When MgO6Pb2W in Pnma is calculated with r2SCAN shifted to the HSE06 gap, the refractive index in the long-wavelength limit is 2.36, the ε∞ is 5.56, the optical constant n at 589 nm is 2.45, the long-wavelength Δn is 0.038, the refractive-index anisotropy at 589 nm is 0.044 and the Abbe value is 19.
When Co7Na4O14 in P-6 is calculated with r2SCAN+U shifted to the HSE06 gap, the refractive index in the long-wavelength limit is 2.35, the ε∞ is 5.51, the optical constant n at 589 nm is 2.58, the long-wavelength Δn is 0.430, the refractive-index anisotropy at 589 nm is 0.589 and the lowest photon energy with direct absorption coefficient α_dir ≥ 1 μm⁻¹ is 2.52 eV.
We ran r2SCAN shifted to the HSE06 gap + spin-orbit coupling on BiCu3S3 in P2_12_12_1 and found that its refractive index in the long-wavelength limit is 3.14, its ε∞ is 9.89, its optical constant n at 589 nm is 3.78, its long-wavelength Δn is 0.221, its refractive-index anisotropy at 589 nm is 0.326 and its lowest photon energy with direct absorption coefficient α_dir ≥ 1 μm⁻¹ is 1.55 eV.
We ran r2SCAN+rVV10 shifted to the HSE06 gap on C12H18N2O2 in C2/c and found that its refractive index in the long-wavelength limit is 1.71, its ε∞ is 2.93, its optical constant n at 589 nm is 1.74, its long-wavelength Δn is 0.221, its refractive-index anisotropy at 589 nm is 0.250 and its Abbe value is 28.